First-principles data

As₂SbTeY₄ (space group P2/m, monoclinic) | r²SCAN+rVV10 | electronic density of states at the Fermi level N(EF): 0.24 per eV per atom
Mg₅Zn₃ (space group I4/mcm, tetragonal) | r²SCAN | electronic density of states at the Fermi level N(EF): 0.38 per eV per atom
HfZn₆Zr₂ (space group P6/mmm, hexagonal) | r²SCAN | electronic density of states at the Fermi level N(EF): 0.66 per eV per atom
HfNb₂Si (space group Cmcm, orthorhombic) | r²SCAN | electronic density of states at the Fermi level N(EF): 0.77 per eV per atom
In₃Pt₅ (space group Cmmm, orthorhombic) | r²SCAN | electronic density of states at the Fermi level N(EF): 0.31 per eV per atom
Ir₆NbW (space group P6̄m2, hexagonal) | r²SCAN | electronic density of states at the Fermi level N(EF): 0.44 per eV per atom
InTiS2 (space group C2/m) | r²SCAN | electronic density of states at the Fermi level N(EF): 0.51 per eV per atom
Ir₃RhTa₄ (space group Pmmm, orthorhombic) | r²SCAN | electronic density of states at the Fermi level N(EF): 0.70 per eV per atom
Ag₂Al₂Zn₃ (space group C2/m, monoclinic) | r²SCAN | electronic density of states at the Fermi level N(EF): 0.30 per eV per atom
Ir₃Mg₂Ta₂ (space group R3̄m, rhombohedral) | r²SCAN | electronic density of states at the Fermi level N(EF): 0.31 per eV per atom
Nb₁₄SbSn (space group Cmmm, orthorhombic) | r²SCAN | electronic density of states at the Fermi level N(EF): 0.86 per eV per atom
Ag₅Ge (space group Cmmm, orthorhombic) | r²SCAN | electronic density of states at the Fermi level N(EF): 0.30 per eV per atom
LaAc2ThP4 (space group P2/m) | r²SCAN+rVV10 | electronic density of states at the Fermi level N(EF): 0.24 per eV per atom
Zr2Pt2Zn3 (space group C2/m) | r²SCAN | electronic density of states at the Fermi level N(EF): 0.46 per eV per atom
CuIrSc₃ (space group Cmcm, orthorhombic) | r²SCAN | electronic density of states at the Fermi level N(EF): 0.66 per eV per atom
Mg6CuAu5 (space group Cmmm) | r²SCAN | electronic density of states at the Fermi level N(EF): 0.26 per eV per atom
NiP₃V₂ (space group C2/m, monoclinic) | r²SCAN | electronic density of states at the Fermi level N(EF): 0.42 per eV per atom
CoNi₃ (space group Pmm2, orthorhombic) | r²SCAN | electronic density of states at the Fermi level N(EF): 1.32 per eV per atom
Au₃Hf₂Pt₃ (space group R32, rhombohedral) | r²SCAN | electronic density of states at the Fermi level N(EF): 0.41 per eV per atom
Ba₃In₃Ir (space group C2/m, monoclinic) | r²SCAN | electronic density of states at the Fermi level N(EF): 0.61 per eV per atom
InSbTe₂ (space group P2₁/m, monoclinic) | r²SCAN+rVV10 | electronic density of states at the Fermi level N(EF): 0.14 per eV per atom
Hf₄PtRh₅ (space group C2/m, monoclinic) | r²SCAN | electronic density of states at the Fermi level N(EF): 0.32 per eV per atom
Au₄InSn₅ (space group Immm, orthorhombic) | r²SCAN | electronic density of states at the Fermi level N(EF): 0.36 per eV per atom
Ag₄Ga₄In (space group P4₂/nmc, tetragonal) | r²SCAN | electronic density of states at the Fermi level N(EF): 0.26 per eV per atom
Co₂In₃Sc₃ (space group P6̄2m, hexagonal) | r²SCAN | electronic density of states at the Fermi level N(EF): 0.56 per eV per atom
YSc2PdO (space group P4/mmm) | r²SCAN | electronic density of states at the Fermi level N(EF): 0.97 per eV per atom
Ag₁₅AuIn₄ (space group P4/mmm, tetragonal) | r²SCAN | electronic density of states at the Fermi level N(EF): 0.29 per eV per atom
CMn₄NZn₂ (space group P3̄m1, trigonal) | r²SCAN | electronic density of states at the Fermi level N(EF): 0.53 per eV per atom
Fe₃Nb₂Ru (space group R3̄m, rhombohedral) | r²SCAN | electronic density of states at the Fermi level N(EF): 0.76 per eV per atom
F₁₂RbTl₄ (space group Im3̄m, cubic) | r²SCAN | electronic density of states at the Fermi level N(EF): 0.066 per eV per atom
Si₂SrZn₄ (space group Cmmm, orthorhombic) | r²SCAN | electronic density of states at the Fermi level N(EF): 0.22 per eV per atom
Co₄Ho₅Si₁₄ (space group P2₁/c, monoclinic) | r²SCAN | electronic density of states at the Fermi level N(EF): 0.29 per eV per atom